DFT results

At the r²SCAN+rVV10 level, KLuPo2 (space group P6_3/mmc) shows an electrons per atom (filled shells, Po 6p) of 4.8 and a band centre from the valence band top (filled shells, Po 6p) of -1.98 eV.
At the r2SCAN level, Ta5AlB2 (space group I4/mcm) shows an electrons per atom (filled shells, Ta 5d) of 4.0, a band centre from the Fermi level (filled shells, Ta 5d) of -2.13 eV, an electrons per atom (filled shells, Al 3p) of 2.5, a band centre from the Fermi level (filled shells, Al 3p) of -2.47 eV, an electrons per atom (filled shells, B 2p) of 2.6 and a band centre from the Fermi level (filled shells, B 2p) of -3.35 eV.
At the r²SCAN+rVV10 level, Tl2OsBr4F2 (space group C2/m) shows an electrons per atom (filled shells, Br 4p) of 5.2, a band centre from the valence band top (filled shells, Br 4p) of -2.82 eV, an electrons per atom (filled shells, F 2p) of 5.5 and a band centre from the valence band top (filled shells, F 2p) of -5.14 eV.
According to r2SCAN, Sr2BiScO6 (space group R-3) has an electrons per atom (filled shells, Bi 6s) of 0.9, a band centre from the valence band top (filled shells, Bi 6s) of -8.26 eV, an electrons per atom (filled shells, Bi 6p) of 1.1, a band centre from the valence band top (filled shells, Bi 6p) of -3.71 eV, an electrons per atom (filled shells, Sc 3d) of 1.2 and a band centre from the valence band top (filled shells, Sc 3d) of -2.16 eV.
At the r2SCAN level, Li2GaAlS4 (space group I-4) shows an electrons per atom (filled shells, Ga 4s) of 0.9, a band centre from the valence band top (filled shells, Ga 4s) of -6.96 eV, an electrons per atom (filled shells, Ga 4p) of 1.7, an electrons per atom (filled shells, Al 3p) of 1.6, an electrons per atom (filled shells, S 3p) of 4.9 and a band centre from the valence band top (filled shells, S 3p) of -1.66 eV.
At the r2SCAN level, Ta2Nb3In (space group P4/mmm) shows an electrons per atom (filled shells, In 5p) of 2.3 and a band centre from the Fermi level (filled shells, In 5p) of -2.72 eV.
At the r2SCAN level, Ce2Zn5Pb (space group Cmcm) shows an electrons per atom (filled shells, Pb 6s) of 1.5, a band centre from the Fermi level (filled shells, Pb 6s) of -8.92 eV, an electrons per atom (filled shells, Pb 6p) of 3.4 and a band centre from the Fermi level (filled shells, Pb 6p) of -2.04 eV.
At the r2SCAN level, SrLa3Ir (space group Imma) shows an electrons per atom (filled shells, La 5d) of 2.2, a band centre from the Fermi level (filled shells, La 5d) of -1.57 eV, an electrons per atom (filled shells, La 4f) of 0.1, a band centre from the Fermi level (filled shells, La 4f) of -1.99 eV, an electrons per atom (filled shells, Ir 5d) of 7.9 and a band centre from the Fermi level (filled shells, Ir 5d) of -3.05 eV.
According to r2SCAN, Mg8InGa2 (space group C2/m) has an electrons per atom (filled shells, In 5s) of 1.7, a band centre from the Fermi level (filled shells, In 5s) of -5.88 eV, an electrons per atom (filled shells, In 5p) of 3.8, a band centre from the Fermi level (filled shells, In 5p) of -2.50 eV, an electrons per atom (filled shells, Ga 4s) of 1.7 and a band centre from the Fermi level (filled shells, Ga 4s) of -6.54 eV.
At the r2SCAN level, Zr6GeP2 (space group P-62m) shows an electrons per atom (filled shells, P 3p) of 3.8 and a band centre from the Fermi level (filled shells, P 3p) of -4.16 eV.
According to r2SCAN, LaRhPdAl2 (space group P4/nmm) has an electrons per atom (filled shells, La 5d) of 2.0, a band centre from the Fermi level (filled shells, La 5d) of -2.55 eV, an electrons per atom (filled shells, La 4f) of 0.2, a band centre from the Fermi level (filled shells, La 4f) of -1.98 eV, an electrons per atom (filled shells, Pd 4d) of 9.3 and a band centre from the Fermi level (filled shells, Pd 4d) of -3.70 eV.
According to r²SCAN+U, FeV2O6 (space group C2/c) has an electrons per atom (filled shells, Fe 3d) of 6.1, a band centre from the valence band top (filled shells, Fe 3d) of -3.59 eV, an electrons per atom (filled shells, V 3d) of 2.9, a band centre from the valence band top (filled shells, V 3d) of -5.07 eV, an electrons per atom (filled shells, O 2p) of 4.8 and a band centre from the valence band top (filled shells, O 2p) of -4.17 eV.
At the r2SCAN level, NaLuPdO3 (space group C2/m) shows an electrons per atom (filled shells, O 2p) of 5.0 and a band centre from the valence band top (filled shells, O 2p) of -3.48 eV.
According to r2SCAN, Ru5AlGe4 (space group P4/mmm) has an electrons per atom (filled shells, Ge 4p) of 2.5 and a band centre from the Fermi level (filled shells, Ge 4p) of -4.81 eV.
According to r2SCAN, La3RuIn (space group P63/mmc) has an electrons per atom (filled shells, La 5d) of 2.1, a band centre from the Fermi level (filled shells, La 5d) of -1.64 eV, an electrons per atom (filled shells, La 4f) of 0.2, a band centre from the Fermi level (filled shells, La 4f) of -1.37 eV, an electrons per atom (filled shells, Ru 4d) of 7.3 and a band centre from the Fermi level (filled shells, Ru 4d) of -2.20 eV.
According to r2SCAN, Sc6Au5Ga (space group Cmmm) has an electrons per atom (filled shells, Sc 3d) of 1.9, a band centre from the Fermi level (filled shells, Sc 3d) of -2.40 eV, an electrons per atom (filled shells, Au 5d) of 9.6, a band centre from the Fermi level (filled shells, Au 5d) of -5.27 eV, an electrons per atom (filled shells, Ga 4s) of 1.3 and a band centre from the Fermi level (filled shells, Ga 4s) of -6.53 eV.
At the r²SCAN+U level, CsNa2CeI6 (space group R3) shows an electrons per atom (filled shells, Cs 5p) of 6.0, a band centre from the valence band top (filled shells, Cs 5p) of -7.59 eV, an electrons per atom (filled shells, Ce 5d) of 1.7, an electrons per atom (filled shells, Ce 4f) of 1.2, a band centre from the valence band top (filled shells, Ce 4f) of -0.07 eV and an electrons per atom (filled shells, I 5p) of 5.5.
At the r2SCAN level, CePdGa5 (space group P4/mmm) shows an electrons per atom (filled shells, Ga 4s) of 1.1, a band centre from the Fermi level (filled shells, Ga 4s) of -6.19 eV, an electrons per atom (filled shells, Ga 4p) of 1.8 and a band centre from the Fermi level (filled shells, Ga 4p) of -3.26 eV.
At the r2SCAN level, NiPt6Ag (space group P4/mmm) shows an electrons per atom (filled shells, Ni 3d) of 8.7, a band centre from the Fermi level (filled shells, Ni 3d) of -2.08 eV, an electrons per atom (filled shells, Pt 5d) of 9.0, a band centre from the Fermi level (filled shells, Pt 5d) of -3.33 eV, an electrons per atom (filled shells, Ag 4d) of 9.8 and a band centre from the Fermi level (filled shells, Ag 4d) of -4.48 eV.
According to r²SCAN+rVV10, Ba2OTe (space group P4/nmm) has an electrons per atom (filled shells, Ba 5p) of 5.9, a band centre from the valence band top (filled shells, Ba 5p) of -11.77 eV, an electrons per atom (filled shells, O 2p) of 5.4, a band centre from the valence band top (filled shells, O 2p) of -1.35 eV, an electrons per atom (filled shells, Te 5s) of 1.9 and a band centre from the valence band top (filled shells, Te 5s) of -9.18 eV.
At the r²SCAN+rVV10 level, Sr2YPaP4 (space group P2/m) shows an electrons per atom (filled shells, Y 4d) of 1.9, an electrons per atom (filled shells, Pa 6d) of 3.0, an electrons per atom (filled shells, Pa 5f) of 1.6, a band centre from the valence band top (filled shells, Pa 5f) of -1.04 eV, an electrons per atom (filled shells, P 3p) of 4.1 and a band centre from the valence band top (filled shells, P 3p) of -1.62 eV.
According to r2SCAN, Ca3RhIn2 (space group C2/c) has an electrons per atom (filled shells, Rh 4d) of 8.8, a band centre from the Fermi level (filled shells, Rh 4d) of -1.98 eV, an electrons per atom (filled shells, In 5s) of 1.4, a band centre from the Fermi level (filled shells, In 5s) of -5.58 eV, an electrons per atom (filled shells, In 5p) of 2.9 and a band centre from the Fermi level (filled shells, In 5p) of -1.80 eV.
According to r²SCAN+rVV10, C18H16N2O4 (space group P-1) has an electrons per atom (filled shells, C 2p) of 2.7, a band centre from the valence band top (filled shells, C 2p) of -4.68 eV, an electrons per atom (filled shells, H 1s) of 0.7, a band centre from the valence band top (filled shells, H 1s) of -5.65 eV, an electrons per atom (filled shells, O 2p) of 4.7 and a band centre from the valence band top (filled shells, O 2p) of -3.21 eV.
According to r2SCAN, Hf2Au6In (space group C2/m) has an electrons per atom (filled shells, Hf 5d) of 3.1, a band centre from the Fermi level (filled shells, Hf 5d) of -3.31 eV, an electrons per atom (filled shells, Au 5d) of 9.6, a band centre from the Fermi level (filled shells, Au 5d) of -5.35 eV, an electrons per atom (filled shells, In 5s) of 1.3 and a band centre from the Fermi level (filled shells, In 5s) of -6.71 eV.
At the r2SCAN level, Ir3In2S2 (space group R-3m) shows an electrons per atom (filled shells, S 3p) of 4.3 and a band centre from the Fermi level (filled shells, S 3p) of -4.76 eV.
At the r²SCAN+U+rVV10 level, K3Cu2PuCl9 (space group C2/m) shows an electrons per atom (filled shells, K 3p) of 6.0, a band centre from the Fermi level (filled shells, K 3p) of -13.54 eV, an electrons per atom (filled shells, Cu 3d) of 9.7, a band centre from the Fermi level (filled shells, Cu 3d) of -2.38 eV, an electrons per atom (filled shells, Pu 6d) of 2.1 and an electrons per atom (filled shells, Pu 5f) of 5.1.
According to r2SCAN, Fe3IrP2 (space group Pmc21) has an electrons per atom (filled shells, Fe 3d) of 6.9, a band centre from the Fermi level (filled shells, Fe 3d) of -2.46 eV, an electrons per atom (filled shells, Ir 5d) of 7.9, a band centre from the Fermi level (filled shells, Ir 5d) of -3.75 eV, an electrons per atom (filled shells, P 3p) of 3.6 and a band centre from the Fermi level (filled shells, P 3p) of -6.02 eV.
At the r2SCAN level, NpO(AsO4) (space group C2/c) shows an electrons per atom (filled shells, Np 6d) of 1.5, a band centre from the valence band top (filled shells, Np 6d) of -4.32 eV, an electrons per atom (filled shells, Np 5f) of 3.6, a band centre from the valence band top (filled shells, Np 5f) of -1.60 eV, an electrons per atom (filled shells, As 4s) of 0.5 and a band centre from the valence band top (filled shells, As 4s) of -9.20 eV.
According to r2SCAN, Rh2AuZn3 (space group P4/mmm) has an electrons per atom (filled shells, Rh 4d) of 8.8, a band centre from the Fermi level (filled shells, Rh 4d) of -2.12 eV, an electrons per atom (filled shells, Au 5d) of 9.8, a band centre from the Fermi level (filled shells, Au 5d) of -5.11 eV, an electrons per atom (filled shells, Zn 3d) of 10 and a band centre from the Fermi level (filled shells, Zn 3d) of -7.14 eV.
At the r2SCAN level, DyZnAl (space group P6_3/mmc) shows an electrons per atom (filled shells, Dy 5d) of 2.4, a band centre from the Fermi level (filled shells, Dy 5d) of -1.95 eV, an electrons per atom (filled shells, Zn 3d) of 9.9, a band centre from the Fermi level (filled shells, Zn 3d) of -7.31 eV, an electrons per atom (filled shells, Al 3p) of 2.8 and a band centre from the Fermi level (filled shells, Al 3p) of -2.05 eV.
At the r2SCAN level, Bi2MgTiO6 (space group R3) shows an electrons per atom (filled shells, O 2p) of 5.0 and a band centre from the valence band top (filled shells, O 2p) of -2.46 eV.
At the r2SCAN level, Hf2CrCo3 (space group R-3m) shows an electrons per atom (filled shells, Hf 5d) of 3.2, a band centre from the Fermi level (filled shells, Hf 5d) of -2.37 eV, an electrons per atom (filled shells, Cr 3d) of 5.2, a band centre from the Fermi level (filled shells, Cr 3d) of -1.72 eV, an electrons per atom (filled shells, Co 3d) of 7.8 and a band centre from the Fermi level (filled shells, Co 3d) of -2.34 eV.